Calculated properties

SrSiTeO₆ (P312, trigonal)
functional: DFT (r2SCAN)
unit cell volume: 115.6 Å³
number of atoms in the cell: 9

Na₂UN₃ (C2/m, monoclinic)
functional: DFT (r2SCAN)
unit cell volume (Z = 4): 348.2 Å³
volume per atom: 14.51 Å³

PrB₆ (Pm-3m, cubic)
functional: DFT (r2SCAN)
remark: not the ground state
unit cell volume (Z = 1): 71.03 Å³
volume per atom: 10.15 Å³

WRuCo2 (I-4m2)
functional: DFT (r2SCAN)
unit cell volume (8 atoms): 101.3 Å³
volume per atom: 12.66 Å³

TaC (P63/mmc)
functional: DFT (LDA)
unit cell volume (4 atoms): 50.59 Å³

AuAgIn (F-43m, cubic)
functional: DFT-PBEsol
unit cell volume: 258.7 Å³
number of atoms in the cell: 12
volume per atom: 21.56 Å³

β-Hg (I4/mmm, tetragonal)
functional: DFT (LDA)
remark: doubtful: it relaxed to a cell whose proportions differ from the given one's by over 8%
unit cell volume (2 atoms): 40.06 Å³

Sr3RuFe2S9 (P-3m1)
functional: DFT (r2SCAN)
remark: doubtful
unit cell volume: 312.4 Å³
number of atoms in the cell: 15

InCdBi (Pnma, orthorhombic)
functional: DFT-PBEsol
unit cell volume: 317.4 Å³
number of formula units Z: 4

La12CuIn3 (P4/mmm)
functional: DFT (r2SCAN)
unit cell volume: 510.6 Å³
number of atoms in the cell: 16
volume per atom: 31.91 Å³

Zn₂Ge₂P₂SbAs (P1, triclinic)
functional: DFT (LDA)
unit cell volume: 175.8 Å³
number of atoms in the cell: 8

AlB2-type HoB₂
functional: DFT (r2SCAN)
unit cell volume (Z = 1): 35.64 Å³

OsBr6Cl (C2/c)
functional: r2SCAN+rVV10
unit cell volume (Z = 4): 964.2 Å³
volume per atom: 30.13 Å³

MgAl2SiP4 (Pmn21)
functional: r2SCAN+rVV10
unit cell volume (16 atoms): 330.2 Å³

HfTa₂B₂ (P4/mbm, tetragonal)
functional: DFT (r2SCAN)
unit cell volume (10 atoms): 130.7 Å³
volume per atom: 13.07 Å³

GeSn₄C (Imm2, orthorhombic)
functional: PET-MAD-S 1.6 (machine-learned potential)
unit cell volume: 310.3 Å³
number of atoms in the cell: 12
volume per atom: 25.86 Å³

Bi₂GeTe₄ (R-3m, rhombohedral)
functional: r2SCAN+rVV10
unit cell volume (hexagonal axes, Z = 3): 682.3 Å³
volume per atom: 32.49 Å³

TiPd2Sn (I4/mmm)
functional: PET-OMat-S (machine-learned potential)
unit cell volume: 135.2 Å³
number of atoms in the cell: 8
volume per atom: 16.90 Å³

Mg3HfRh8 (P3m1)
functional: DFT (r2SCAN)
unit cell volume: 189.7 Å³
number of atoms in the cell: 12

TaAs (Fm-3m, cubic)
functional: MACE-MPA-0 (machine-learned potential)
unit cell volume (8 atoms): 143.3 Å³
volume per atom: 17.92 Å³

VIr₂Zn (P4/mmm, tetragonal)
functional: vdW-DF-cx
unit cell volume: 54.59 Å³
number of atoms in the cell: 4
volume per atom: 13.65 Å³

G-phase Nb₆Fe₁₆Si₇
functional: DFT (r2SCAN)
unit cell volume (116 atoms): 1474 Å³

Bi2Sb2P3I3 (Cm)
functional: PBE+D3(BJ)
unit cell volume: 607.6 Å³
number of atoms in the cell: 20

NbCu₃ (Pm-3m, cubic)
functional: hybrid DFT (HSE06)
unit cell volume (4 atoms): 55.86 Å³

CdZn₃Te₄ (I-42m, tetragonal)
functional: DFT (LDA)
unit cell volume (16 atoms): 448.7 Å³
volume per atom: 28.05 Å³

Zn₂NiCu (P4/mmm, tetragonal)
functional: PET-OMat-S (machine-learned potential)
unit cell volume (4 atoms): 49.96 Å³
volume per atom: 12.49 Å³

In₂YAlN₄ (Fmm2, orthorhombic)
functional: DFT-PBEsol
remark: doubtful: it relaxed to a cell whose proportions differ from the given one's by over 8%
unit cell volume (32 atoms): 464.5 Å³

ZrNb3C4 (R-3m)
functional: CHGNet 0.3.0 (machine-learned potential)
unit cell volume (hexagonal axes, Z = 3): 283.6 Å³

InB₃As₄ (Cm, monoclinic)
functional: MS1
unit cell volume: 372.8 Å³
number of atoms in the cell: 16

Zn₂SSe (P-4m2, tetragonal)
functional: PET-OMAD-S (machine-learned potential)
unit cell volume: 82.96 Å³
number of formula units Z: 1
volume per atom: 20.74 Å³

B₂Al₄AsSb₅ (P3m1, trigonal)
functional: DFT-PBEsol
unit cell volume (Z = 1): 291.3 Å³

AgHg2InSe2S2 (P1)
functional: PET-OMat-S (machine-learned potential)
unit cell volume (Z = 2): 446.5 Å³